Simulation summary

DFT (r2SCAN) predicts that orthorhombic MgCdS$_{2}$ [Pmc2$_{1}$, orthorhombic] has a volume of the conventional unit cell (8 atoms) of 191.9 Å³ and a volume per atom of 23.99 Å³. HSE12s gives monoclinic Sr$_{4}$Y$_{3}$Sc$_{5}$O$_{16}$ [Pm, monoclinic] a volume of the conventional unit cell (28 atoms) of 366.8 Å³ and a volume per atom of 13.10 Å³. DFT (r2SCAN) predicts that rhombohedral Ti$_{4}$MoC$_{5}$ [R$\bar{3}$m, rhombohedral] has a volume of the conventional unit cell (hexagonal axes) of 304.5 Å³ and a number of atoms in the cell of 30. DFT (r2SCAN) predicts that cubic Tb$_{7}$Al [Fm$\bar{3}$m, cubic] has a volume of the conventional unit cell of 954.6 Å³ and a number of formula units Z of 4. DFT (PBEsol) gives MoP2 [Cmc21] a volume of the conventional unit cell (Z = 4) of 172.1 Å³. LAK predicts that trigonal IrCo$_{2}$Ni [P3m1, trigonal] has a volume of the conventional unit cell (8 atoms) of 100.1 Å³. DFT (r2SCAN) predicts that FeGa4N5 [C2] has a volume of the conventional unit cell (40 atoms) of 454.8 Å³ and a volume per atom of 11.37 Å³. DFT (PBEsol) gives orthorhombic Pb$_{3}$SnTi$_{2}$O$_{9}$ [Pmm2, orthorhombic] a volume of the conventional unit cell of 194.4 Å³, a number of formula units Z of 1 and a volume per atom of 12.96 Å³.